| compound | symmetry | functional | magnetic moment at the manganese sites with 4f moments omitted [Bohr magnetons] |
|---|---|---|---|
| RaSm₂Mn₂O₇ | I4/mmm | r2SCAN+U | 3.49 |